Simulation summary

Task: estimate the WC result for MgHf3As4 (Pm-3m).
Answer: unit-cell volume (8 atoms) 156.9 Å³

Task: estimate the vdW-DF-cx result for chalcopyrite MgSiP2 (I-42d).
Answer: unit-cell volume 340.9 Å³ and number of atoms in the cell 16

Task: estimate the GGA-PBEsol result for Sc2O3 (R-3).
Answer: unit-cell volume (hexagonal axes) 364.0 Å³ and number of atoms in the cell 30

Q: What does r2SCAN-L give for CoNi3Ge2 (P4mm)?
A: The unit-cell volume is 72.96 Å³, the number of formula units Z is 1 and the volume per atom is 12.16 Å³.

Task: estimate the LDA result for Ti2N (R-3m).
Answer: unit-cell volume (hexagonal axes) 107.3 Å³ and number of formula units Z 3

Task: estimate the SevenNet-0 (machine-learned potential) result for Sr2BiNbO6 (P4/mmm).
Answer: unit-cell volume 156.1 Å³ and number of atoms in the cell 10

Q: What does r2SCAN+rVV10 give for Ca(IO3)2 (P2_1)?
A: The unit-cell volume (18 atoms) is 279.0 Å³.

Task: estimate the r²SCAN result for Li4Ga2RhTi4IrO16 (P2_1).
Answer: unit-cell volume (Z = 2) 572.3 Å³

Task: estimate the revPBE result for BaPb (Cmcm).
Answer: unit-cell volume (8 atoms) 348.9 Å³

Task: estimate the GGA-PBEsol result for chalcopyrite MgSiN2 (I-42d) (remark: doubtful: it relaxed to a cell whose proportions differ from the given one's by over 8%).
Answer: unit-cell volume 169.8 Å³ and number of formula units Z 4

Q: What does MACE-MPA-0 (machine-learned potential) give for V10Os (C2/m)?
A: The unit-cell volume (Z = 2) is 296.6 Å³.

Task: estimate the GGA-PBEsol result for LaAuNiZn (R3m).
Answer: unit-cell volume (hexagonal axes, 12 atoms) 235.2 Å³ and volume per atom 19.60 Å³